## Ti3AuN (Pm-3m)
r2SCAN meta-GGA results
energy above hull (E_hull): 0.0 meV/atom
crystal binding energy relative to isolated atoms: 5.59 eV atom⁻¹
DOS at EF: 0.84 per eV per atom
bare linear specific-heat coefficient γb: 9.95 mJ/(mol K²)
ρ_calc: 8.44 g/cc
formation energy with SOC: -1.159 eV atom⁻¹

## Y6InSi2Te3 (C2/m, monoclinic)
r2SCAN+rVV10 results
energy above hull (E_hull): 85 meV/atom
crystal binding energy relative to isolated atoms: 5.02 eV atom⁻¹
DOS at EF: 0.33 per eV per atom
bare linear specific-heat coefficient γb: 9.2 mJ/(mol K²)
ρ_calc: 5.38 g/cc
formation energy with SOC: -1.195 eV atom⁻¹

## K3MnRe2O9 (P-3m1, trigonal)
r2SCAN+U results
energy above hull (E_hull): 36 meV/atom
DOS at EF: 0.16 per eV per atom
bare linear specific-heat coefficient γb: 5.9 mJ/(mol K²)
ρ_calc: 6.08 g/cc
formation energy with SOC: -2.039 eV atom⁻¹

## Ta4Ru5Ga (P4/mmm, tetragonal)
r2SCAN meta-GGA results
energy above hull (E_hull): 89 meV/atom
crystal binding energy relative to isolated atoms: 7.05 eV atom⁻¹
DOS at EF: 0.61 per eV per atom
bare linear specific-heat coefficient γb: 14.3 mJ/(mol K²)
ρ_calc: 14.09 g/cc
formation energy with SOC: -0.439 eV atom⁻¹

## BaCu3S3 (R-3)
r2SCAN meta-GGA results
energy above hull (E_hull): 67 meV/atom
crystal binding energy relative to isolated atoms: 4.07 eV atom⁻¹
DOS at EF: 0.60 per eV per atom
bare linear specific-heat coefficient γb: 9.87 mJ/(mol K²)
ρ_calc: 4.92 g/cc

## Zn2Ga4Al5 (P-1, triclinic)
r2SCAN meta-GGA results
energy above hull (E_hull): 93 meV/atom
crystal binding energy relative to isolated atoms: 2.84 eV atom⁻¹
DOS at EF: 0.32 per eV per atom
bare linear specific-heat coefficient γb: 8.4 mJ/(mol K²)
ρ_calc: 4.91 g/cc

## Cs2RhNp2Se6 (P-1, triclinic)
r2SCAN+rVV10 results
energy above hull (E_hull): 94 meV/atom
crystal binding energy relative to isolated atoms: 4.40 eV atom⁻¹
DOS at EF: 0.23 per eV per atom
bare linear specific-heat coefficient γb: 5.8 mJ/(mol K²)
ρ_calc: 6.21 g/cc
formation energy with SOC: -1.343 eV atom⁻¹

## NiPt6In (P4/mmm, tetragonal)
r2SCAN meta-GGA results
energy above hull (E_hull): 29 meV/atom
crystal binding energy relative to isolated atoms: 5.38 eV atom⁻¹
DOS at EF: 0.95 per eV per atom
bare linear specific-heat coefficient γb: 17.92 mJ/(mol K²)
ρ_calc: 18.24 g/cc
formation energy with SOC: -0.216 eV atom⁻¹

## Sc4CoGe8 (Pmm2)
r2SCAN meta-GGA results
energy above hull (E_hull): 39 meV/atom
crystal binding energy relative to isolated atoms: 4.53 eV atom⁻¹
DOS at EF: 0.41 per eV per atom
bare linear specific-heat coefficient γb: 12.6 mJ/(mol K²)
ρ_calc: 5.90 g/cc

## Ca3Au2 (R-3)
r2SCAN meta-GGA results
energy above hull (E_hull): 0.0 meV/atom
crystal binding energy relative to isolated atoms: 3.37 eV atom⁻¹
DOS at EF: 0.53 per eV per atom
bare linear specific-heat coefficient γb: 6.25 mJ/(mol K²)
ρ_calc: 6.17 g/cc
formation energy with SOC: -0.761 eV atom⁻¹

## ZnInSnSe4 (Imma)
r2SCAN+rVV10 results
energy above hull (E_hull): 82 meV/atom
crystal binding energy relative to isolated atoms: 3.23 eV atom⁻¹
DOS at EF: 0.28 per eV per atom
bare linear specific-heat coefficient γb: 4.62 mJ/(mol K²)
ρ_calc: 5.81 g/cc
formation energy with SOC: -0.564 eV atom⁻¹

## La3Y3MgS8 (R-3m, rhombohedral)
r2SCAN meta-GGA results
energy above hull (E_hull): 26 meV/atom
crystal binding energy relative to isolated atoms: 5.60 eV atom⁻¹
DOS at EF: 0.27 per eV per atom
bare linear specific-heat coefficient γb: 9.6 mJ/(mol K²)
ρ_calc: 4.41 g/cc

## CaAu4Cd2 (I4/mmm)
r2SCAN meta-GGA results
energy above hull (E_hull): 0.0 meV/atom
crystal binding energy relative to isolated atoms: 3.05 eV atom⁻¹
DOS at EF: 0.27 per eV per atom
bare linear specific-heat coefficient γb: 4.41 mJ/(mol K²)
ρ_calc: 12.3 g/cc
formation energy with SOC: -0.490 eV atom⁻¹

## Y2Pd4Au3 (C2/m, monoclinic)
r2SCAN meta-GGA results
energy above hull (E_hull): 86 meV/atom
crystal binding energy relative to isolated atoms: 4.59 eV atom⁻¹
DOS at EF: 0.34 per eV per atom
bare linear specific-heat coefficient γb: 7.11 mJ/(mol K²)
ρ_calc: 11.91 g/cc
formation energy with SOC: -0.710 eV atom⁻¹

## Pd2IrTe6 (P-31m)
r2SCAN+rVV10 results
energy above hull (E_hull): 0.0 meV/atom
crystal binding energy relative to isolated atoms: 3.85 eV atom⁻¹
DOS at EF: 0.31 per eV per atom
bare linear specific-heat coefficient γb: 6.66 mJ/(mol K²)
ρ_calc: 8.83 g/cc
formation energy with SOC: -0.343 eV atom⁻¹

## BiPd2Te3 (P-3m1, trigonal)
r2SCAN+rVV10 results
energy above hull (E_hull): 22 meV/atom
crystal binding energy relative to isolated atoms: 3.49 eV atom⁻¹
DOS at EF: 0.51 per eV per atom
bare linear specific-heat coefficient γb: 7.20 mJ/(mol K²)
ρ_calc: 8.87 g/cc
formation energy with SOC: -0.324 eV atom⁻¹

## Ag3In4 (P-3)
r2SCAN meta-GGA results
energy above hull (E_hull): 63 meV/atom
crystal binding energy relative to isolated atoms: 2.60 eV atom⁻¹
DOS at EF: 0.30 per eV per atom
bare linear specific-heat coefficient γb: 4.97 mJ/(mol K²)
ρ_calc: 8.46 g/cc

## Ca2Au3Al (Cm)
r2SCAN meta-GGA results
energy above hull (E_hull): 18 meV/atom
crystal binding energy relative to isolated atoms: 3.77 eV atom⁻¹
DOS at EF: 0.50 per eV per atom
bare linear specific-heat coefficient γb: 7.02 mJ/(mol K²)
ρ_calc: 8.82 g/cc
formation energy with SOC: -0.778 eV atom⁻¹

## Zr2FeCo (P4/mmm)
r2SCAN meta-GGA results
energy above hull (E_hull): 52 meV/atom
crystal binding energy relative to isolated atoms: 5.37 eV atom⁻¹
DOS at EF: 0.52 per eV per atom
bare linear specific-heat coefficient γb: 4.88 mJ/(mol K²)
ρ_calc: 7.52 g/cc

## Sr3Zn2Sn4 (C2/m, monoclinic)
r2SCAN meta-GGA results
energy above hull (E_hull): 17 meV/atom
crystal binding energy relative to isolated atoms: 2.97 eV atom⁻¹
DOS at EF: 0.24 per eV per atom
bare linear specific-heat coefficient γb: 4.95 mJ/(mol K²)
ρ_calc: 5.40 g/cc
formation energy with SOC: -0.598 eV atom⁻¹

## Ca2RhC2 (P-3m1, trigonal)
r2SCAN meta-GGA results
energy above hull (E_hull): 0.0 meV/atom
crystal binding energy relative to isolated atoms: 5.33 eV atom⁻¹
DOS at EF: 0.37 per eV per atom
bare linear specific-heat coefficient γb: 4.35 mJ/(mol K²)
ρ_calc: 3.77 g/cc

## SrAg3S3 (R-3, rhombohedral)
r2SCAN meta-GGA results
energy above hull (E_hull): 101 meV/atom
crystal binding energy relative to isolated atoms: 3.44 eV atom⁻¹
DOS at EF: 0.72 per eV per atom
bare linear specific-heat coefficient γb: 11.83 mJ/(mol K²)
ρ_calc: 5.17 g/cc

## La4Ge2As (I-42d, tetragonal)
r2SCAN meta-GGA results
energy above hull (E_hull): 14 meV/atom
crystal binding energy relative to isolated atoms: 4.93 eV atom⁻¹
DOS at EF: 0.87 per eV per atom
bare linear specific-heat coefficient γb: 14.28 mJ/(mol K²)
ρ_calc: 6.33 g/cc

## Mg2AuZn (P4/mmm, tetragonal)
r2SCAN meta-GGA results
energy above hull (E_hull): 57 meV/atom
crystal binding energy relative to isolated atoms: 2.43 eV atom⁻¹
DOS at EF: 0.29 per eV per atom
bare linear specific-heat coefficient γb: 2.72 mJ/(mol K²)
ρ_calc: 7.41 g/cc
formation energy with SOC: -0.358 eV atom⁻¹